Task: estimate the r2SCAN result for the (3-1-21) facet of Nb3Mo3SnGe (R3, No. 146).
Answer: γ_surf 2.48 J m⁻²